DFT results

LiAg2FeF6 (space group Fm-3m) by r2SCAN+U -> cell volume (Z = 4) 472.4 Å³
Al1 Ir4 (space group I4/m, no. 87) by r2SCAN+SOC -> volume of the unit cell (Z = 2) 141.0 Å³
Li2PtIn (space group F-43m) by r²SCAN -> cell volume V (Z = 4) 253.6 Å³
Au4 Ba3 Ca2 Zn2 (space group P-3m1, no. 164) by r²SCAN -> unit cell volume (Z = 1) 333.5 Å³, volume per atom 30.32 Å³
Ag3 Cd1 (space group Pm-3m, no. 221) by PBEsol -> unit cell volume 69.43 Å³, number of formula units Z 1
Hg2GeSiP4 (space group I-4) by PBEsol -> cell volume (16 atoms) 346.4 Å³, volume per atom 21.65 Å³
Bi1 Ir1 La12 Mg6 O36 Pt4 (space group P-1, no. 2) by HSEsol -> volume of the unit cell 736.2 Å³, number of formula units Z 1, volume per atom 12.27 Å³
Bi2 Co1 Mn1 V2 (space group R3m, no. 160) by r²SCAN -> cell volume V (hexagonal axes, 18 atoms) 310.8 Å³